With r2SCAN+rVV10, we obtain for PdP2O6(010) on a MgGeP2(001) substrate a minimum interfacial distance of 1.78 Å.
With r2SCAN+rVV10, we obtain for AuSn(10-11) on a BeTe(110) substrate a minimum interfacial distance of 2.28 Å and an interface dipole potential of -0.06 eV.
With r2SCAN+rVV10, we obtain for Pd(100) on a CsCuO(110) substrate a minimum interfacial distance of 3.10 Å and an interface dipole potential of 3.34 eV.
With r2SCAN+rVV10, we obtain for Pa(101) on a PbBi2S4(100) substrate a minimum interfacial distance of 2.68 Å.